Task: estimate the r²SCAN+U+rVV10 result for C5H6MnN2O6 (space group P21/c).
Answer: average volume of manganese atoms by Bader partitioning 10.5 Å³, average volume of carbon atoms by Bader partitioning 7.1 Å³, average volume of oxygen atoms by Bader partitioning 16.8 Å³, average volume of nitrogen atoms by Bader partitioning 12.4 Å³ and average volume of hydrogen atoms by Bader partitioning 2.7 Å³

Q: What does r²SCAN+rVV10 give for La3SnSb2 (space group Immm)?
A: The average volume of lanthanum atoms by Bader partitioning is 25.1 Å³, the average volume of tin atoms by Bader partitioning is 45.0 Å³ and the average volume of antimony atoms by Bader partitioning is 44.5 Å³.

Task: estimate the DFT-r2SCAN result for ScNb2Mn9 (space group C2/m).
Answer: average volume of scandium atoms by Bader partitioning 11.8 Å³, average volume of niobium atoms by Bader partitioning 17.2 Å³ and average volume of manganese atoms by Bader partitioning 15.0 Å³

Q: What does DFT-r2SCAN give for LaCoSn3 (space group I4mm)?
A: The average volume of lanthanum atoms by Bader partitioning is 24.0 Å³, the average volume of cobalt atoms by Bader partitioning is 16.4 Å³ and the average volume of tin atoms by Bader partitioning is 26.1 Å³.